DFT (r2SCAN) run on Cs2PdClF3 (Amm2, #38) finished: hole mass (along a) = 1.2 m_e
r2SCAN+rVV10 run on Cs3KSb2O5 (Cm, #8) finished: hole mass (at 9° from [10−1]) = 2.4 m_e, hole mass (at 24° from the normal to the ab plane) = 5.3 m_e, hole mass (along b) = 7.2 m_e
DFT (r2SCAN) run on Na4ScIn3S8 (R-3m, #166) finished: hole mass (in the ab plane) = 0.71 m_e, hole mass (along c) = 7.1 m_e
r2SCAN+U run on CaV2(PO4)3 (C2, #5) finished: hole mass (along a) = 27 m_e